Y₂PtZn₁₆ (R3m, rhombohedral) / DFT-r2SCAN / Y 4d PDOS per atom integrated over occupied states: 2.9 / normalized first moment of the occupied Y 4d projected density of states about EF: -2.09 eV / Pt 5d PDOS per atom integrated over occupied states: 9.3 / normalized first moment of the occupied Pt 5d projected density of states about EF: -3.37 eV / Zn 3d PDOS per atom integrated over occupied states: 10 / normalized first moment of the occupied Zn 3d projected density of states about EF: -7.69 eV
Na₂MgCrO₄ (Pc, monoclinic) / r²SCAN+U / heat of formation: -2.23 eV/atom